Simulation summary

1. rhombohedral KSe2Y in R-3m, rhombohedral: GGA-PBEsol hole mass (harmonic mean over directions) 0.416 m_e, shear modulus (Hill average) 25.05 GPa, Young's modulus (Hill average) 62.01 GPa, elastic constant C11 79.80 GPa, elastic constant C12 21.38 GPa
2. cubic strontium titanate in Pm-3m, cubic: WC (remark: doubtful) hole mass (harmonic mean over directions) 1.160 m_e
3. monoclinic Al3N4Y in Pm, monoclinic: GGA-PBE hole mass (harmonic mean over directions) 1.797 m_e
4. cubic Ca3PbSe4 in Pm-3m, cubic: r2SCAN meta-GGA hole mass (harmonic mean over directions) 0.119 m_e
5. cubic barium hafnium sulfide (BaHfS3) in Pm-3m, cubic: r2SCAN meta-GGA hole mass (harmonic mean over directions) 0.589 m_e
6. rhombohedral AlInMgO4 in R3m, rhombohedral: RPBE hole mass (harmonic mean over directions) 2.774 m_e
7. orthorhombic NbO6Pb2Sc in Pmm2, orthorhombic, under biaxial strain of -3% in the (010) plane, other dimensions fixed: mBJ hole mass (harmonic mean over directions) 0.552 m_e
8. trigonal Ga3InSe4 in P3m1, trigonal, biaxially strained by -1.5% in the (0001) plane: r2SCAN meta-GGA hole mass (harmonic mean over directions) 0.286 m_e